Formula	Symmetry	Functional	Result
calcite-type BaCO3	-	r2SCAN meta-GGA	conventional cell volume (hexagonal axes, Z = 6) 511.5 Å³; volume per atom 17.05 Å³
trigonal VW3C2N2	P3m1	r2SCAN meta-GGA	conventional cell volume (8 atoms) 79.45 Å³
trigonal In3AlGa2Sb6	P31m	SCAN	conventional cell volume (Z = 1) 381.7 Å³
tetragonal Ta2V	P4/nmm	HSE06 hybrid DFT	conventional cell volume 99.20 Å³; number of formula units Z 2
cadmium thiogallate (CdGa2S4)	-	HSE06 hybrid DFT	conventional cell volume 323.5 Å³; number of formula units Z 2
triclinic Sr18Ni13O42	P1	r2SCAN+U	conventional cell volume 926.4 Å³; number of atoms in the cell 73; volume per atom 12.69 Å³
rhombohedral Sr2Sb2C6Se5	R-3m	r2SCAN+rVV10	conventional cell volume (hexagonal axes, 45 atoms) 970.6 Å³
hexagonal Ti4HgInC2	P-6m2	r2SCAN meta-GGA	conventional cell volume (8 atoms) 119.8 Å³
trigonal MgCeCo2P2	P-3m1	GGA-PBEsol	conventional cell volume (Z = 1) 87.04 Å³
tetragonal CsHg4As3	P4/mmm	DFT-LDA	conventional cell volume 204.3 Å³; number of formula units Z 1
Mg2VN3	Cmc21	r2SCAN meta-GGA	conventional cell volume (Z = 4) 287.8 Å³
monoclinic Sr2SnSiGe	Pm	PET-OMat-S (machine-learned potential)	conventional cell volume 140.6 Å³; number of atoms in the cell 5
cubic Cu3AuH	Pm-3m	r2SCAN meta-GGA	conventional cell volume (5 atoms) 54.70 Å³; volume per atom 10.94 Å³
ZrTi3H4	Fmmm	r2SCAN meta-GGA	conventional cell volume 343.0 Å³; number of formula units Z 4
tetragonal TaSi2	I4/mmm	GGA-PBE	conventional cell volume (Z = 2) 88.57 Å³
delafossite LaCuO2	R-3m	DFT-LDA	conventional cell volume (hexagonal axes) 210.1 Å³; number of atoms in the cell 12
EuLaZn3In	P3m1	HSE06 hybrid DFT	conventional cell volume 154.8 Å³; number of formula units Z 1; volume per atom 25.80 Å³
orthorhombic RhCu2Al4	Cmmm	GGA-PBEsol	conventional cell volume 198.7 Å³; number of atoms in the cell 14; volume per atom 14.20 Å³
cubic BaSrYAsO6	F-43m	DFT-LDA	conventional cell volume (Z = 4) 517.3 Å³
orthorhombic LaCoNiAl5	Imm2	r2SCAN meta-GGA	conventional cell volume (16 atoms) 271.5 Å³
tetragonal SrNi2Si4	I4/mmm	r2SCAN meta-GGA	conventional cell volume 259.7 Å³; number of formula units Z 2; volume per atom 18.55 Å³
orthorhombic Ir2PtCu2Al3	Cmm2	vdW-DF3-opt2	conventional cell volume (Z = 2) 218.5 Å³
tetragonal RbSr2I5	I4/mcm	GGA-PBEsol	conventional cell volume 1254 Å³; number of formula units Z 4
tetragonal Ba4CoFeN4	P4/mmm	r2SCAN meta-GGA	conventional cell volume 218.7 Å³; number of atoms in the cell 10
rhombohedral LaAu3F12	R-3c	r2SCAN meta-GGA	conventional cell volume (hexagonal axes) 1596 Å³; number of atoms in the cell 96; volume per atom 16.62 Å³
orthorhombic HfTi4N5	Immm	SevenNet-l3i5 (machine-learned potential)	conventional cell volume (20 atoms) 201.2 Å³
Pt3CuAl2	P3m1	WC	conventional cell volume 87.86 Å³; number of atoms in the cell 6
Pt	Fm-3m	GGA-PBEsol	conventional cell volume (4 atoms) 60.08 Å³
cubic RbLi2Bi	Fm-3m	GGA-PBEsol	conventional cell volume 414.6 Å³; number of formula units Z 4
tetragonal Sr3V2Se7	I4/mmm	PET-OMat-S (machine-learned potential)	conventional cell volume 619.0 Å³; number of atoms in the cell 24; volume per atom 25.79 Å³
MgZr2Cu	P4mm	r2SCAN meta-GGA	conventional cell volume (4 atoms) 79.60 Å³; volume per atom 19.90 Å³
MgV2Pd2	I4/mmm	GGA-PBEsol	conventional cell volume (10 atoms) 145.5 Å³